Simulation summary

Calculations on Os₃Ni₃ScP₄ (space group #174) with PBEsol yield a net spin moment of 0.00 μB/atom. With rev-vdW-DF2, we obtain for Ge2BiGaTe5 (space group R3m) a theoretical electronic band gap of 0.00 eV.